Computed values

We ran GFN1-xTB (tight binding) on Pb3HgTe4 [C2/m] and found that its unit cell volume (Z = 2) is 471.4 Å³ and its volume per atom is 29.46 Å³.
When Ag2SnSTe2 [Cmc21] is calculated with PET-OMat-S (machine-learned potential), the volume of the unit cell is 742.5 Å³ and the number of atoms in the cell is 24.
When Hf5PdZn4 [P4/mmm] is calculated with DFT-r2SCAN, the unit cell volume (Z = 1) is 177.4 Å³.
We ran DFT-r2SCAN on LaAuCu2 [R3m] and found that its volume of the conventional unit cell (hexagonal axes) is 243.0 Å³, its number of atoms in the cell is 12 and its volume per atom is 20.25 Å³.
When Ga2AlN3 [Immm] is calculated with PET-MAD-S 1.6 (machine-learned potential), the unit-cell volume is 107.6 Å³ and the number of atoms in the cell is 12.
We ran DFT-PBEsol on Sr2OS [R-3m] and found that its unit-cell volume (hexagonal axes, Z = 3) is 255.1 Å³.
We ran r²SCAN+rVV10 on CsPbBiBr6 [P-1] and found that its cell volume (18 atoms) is 643.3 Å³ and its volume per atom is 35.74 Å³.
When Ti3TaO2 [Cmcm] is calculated with DFT-r2SCAN, the conventional cell volume is 298.1 Å³ and the number of atoms in the cell is 24.